formula  space group  system  theory  remark  result
YSc5WO12  P1  -1% biaxial strain in the (001) plane  PBEsol  -  volume 11.4 Å³ per atom
Ga₉Zn₂Ca₃  No. 71  -  r2SCAN  -  resistivity times mean free path along worst axis 18.3 ×10⁻¹⁶ Ω m²
La₆SeBr₈  No. 148  -  r2SCAN+rVV10  -  mean Bader charge (La) 1.46 e; mean Bader charge (Se) -1.78 e; mean Bader charge (Br) -0.87 e
Y₅Ca  No. 38  -  r2SCAN  -  mean Bader basin volume (Ca) 18.6 Å³; mean Bader basin volume (Y) 37.5 Å³
Ti₆N₅  No. 12  -  r2SCAN  -  smallest cell that fits AlN(0001) within 2% 159 Å²; strain at the best simple match to AlN(0001) 4.0 %
junction between KₓAg₁₋ₓTaO₃ (x = 0.5) and SrSnO₃ on a (001) AgTaO₃ substrate  -  -  a dielectric-dependent hybrid + SOC  this method failed a lab check: barrier for electrons  electron barrier from the first layer into the second 0.230 eV
ScAg5Zn6  Immm  -  r2SCAN  -  interband ε2 (0.5 eV) 80; interband ε2 (0.75 eV) 64; interband ε2 (1 eV) 57; interband ε2 (1.25 eV) 53; interband ε2 (1.5 eV) 44; interband ε2 (2 eV) 21
BaYAuSe3  Cmcm  holes  r2SCAN + SOC  -  Seebeck coefficient at 600 K (doping 1e+18 per cm³) 549 μV/K; Seebeck coefficient at 600 K (doping 1e+19 per cm³) 354 μV/K; Seebeck coefficient at 600 K (doping 1e+20 per cm³) 184 μV/K; Seebeck coefficient at 600 K (doping 1e+21 per cm³) 76 μV/K
CaF2-type nickel disilicide  -  isolated La impurity  r2SCAN  it replaces Si; with a chemical potential of -0.1 eV for the replaced atom  heat of solution from its element 2.88 eV
xenotime yttrium orthophosphate  No. 141  interstitial O (Oᵢ)  HSE06  -  transition level above valence band (+1/0) 0.95 eV; transition level below conduction band (+1/0) 6.87 eV; transition level above valence band (0/-1) 3.95 eV; transition level below conduction band (0/-1) 3.88 eV; transition level above valence band (-1/-2) 4.65 eV; transition level below conduction band (-1/-2) 3.17 eV
BiSbTe₃  No. 160  -  r2SCAN+rVV10 and r2SCAN  -  largest longitudinal e 0.51 C/m²; largest longitudinal d 7.4 pC/N; largest shear d 14.3 pC/N; size of hydrostatic d 3.9 pC/N; largest longitudinal g 24.8 mV m/N; largest thickness coupling k2 0.3 %
LaSbSiO₆  No. 149  -  r2SCAN, Reuss's bound at 300 K  -  Reuss bulk modulus at 300 K by r2SCAN 156.1 GPa